First-principles data

rhombohedral IGZO (R3m), Ce substitutional on Ga | DD-RSH-CAM (remark: further charges may be stable) | emission width at 300 K (hole capture at charge 0) 0.75 eV
beta-Si3N4 (P63/m), B on Si's site | DFT-HSE06 | emission width at 300 K (electron capture at charge 0) 0.70 eV
Sr5CaAl2O8F2 (Fmm2), Cr on Al's site | r²SCAN with HSE06 band edges | emission width at 300 K (hole capture at charge 0) 0.80 eV
trigonal caesium hexafluorozirconate (P-3m1), Cr substitutional on Zr | r²SCAN with HSE06 band edges | emission width at 300 K (hole capture at charge -1) 0.73 eV
monoclinic Sr3B6O11F2 (P21), native O interstitial | r²SCAN with HSE06 band edges | emission width at 300 K (electron capture at charge -1) 0.96 eV
orthorhombic lanthanum aluminum oxide (Cmcm), Mg substitutional on La, site 8e at 0.33 0 0 | r²SCAN with HSE06 band edges | emission width at 300 K (electron capture at charge 0) 0.71 eV
orthorhombic CuPdSbS3 (P212121), vanadium substitutional on Cu | r²SCAN with HSE06 band edges (remark: further charges may be stable) | emission width at 300 K (hole capture at charge +1) 0.22 eV
BaAl2Ge2O8 (C2/c), Ga on Ge's site, site 8f at 0.14 0.07 0.89 | r²SCAN with HSE06 band edges | emission width at 300 K (electron capture at charge 0) 0.80 eV
MgCdTe2 (R3m), interstitial Cd | r²SCAN+rVV10 with HSE06 band edges (remark: further charges may be stable) | emission width at 300 K (hole capture at charge +1) 0.31 eV
monoclinic Ti2RhIrAs2 (Pm), Ti vacancy, site 1a at 0 0 0 | r²SCAN with HSE06 band edges | emission width at 300 K (electron capture at charge -3) 0.21 eV